Simulation summary

When C11H17NO2 (P21) is calculated with r2SCAN+rVV10, the me* is 2.10 m0.
When Hf₂TiNi₄Sb₄ (I4̄2m) is calculated with r2SCAN meta-GGA, the me* is 0.94 m0.
When Sr2SnSiO6 (P21) is calculated with DFT (PBEsol), the me* is 0.45 m0.
We ran r2SCAN+U on Na₃MnSiO₄(CO₃) (P2₁/m) and found that its me* is 1.60 m0.
We ran r2SCAN meta-GGA on caesium lithium sulphate (P2₁/c) and found that its me* is 0.54 m0.
We ran r2SCAN meta-GGA on Pm2Be2GeO7 (P-421m) and found that its me* is 0.54 m0.
We ran r2SCAN meta-GGA on Bi₇Ta₃O₁₈ (C2/m) and found that its me* is 2.40 m0.
We ran r2SCAN meta-GGA on AlSnO3 (P-31m) and found that its me* is 0.37 m0.
We ran DFT-LDA on CaIn₂BaCl₆ (R3) and found that its me* is 0.85 m0.
We ran DFT (PBEsol) on PbTaNbV2O11 (R3m) (-2% biaxial strain in the (0001) plane) and found that its me* is 0.84 m0.
When Mn₂O(PO₄) (C2/c) is calculated with r2SCAN+U, the me* is 4.10 m0.
We ran r2SCAN+U on RbCeTa₂O₇ (P4/mmm) and found that its me* is 0.56 m0.
We ran DFT (PBEsol) on BaSrSnS₄ (I4mm) and found that its me* is 0.42 m0.
When KHgNO3Cl2 (P63/mmc) is calculated with optB88-vdW, the me* is 1.84 m0.
When KGaI₂ (Cm) is calculated with r2SCAN+rVV10, the me* is 0.36 m0.
We ran optB88-vdW+U on Au₂HgSiSSe₃ (Cm) and found that its me* is 0.37 m0.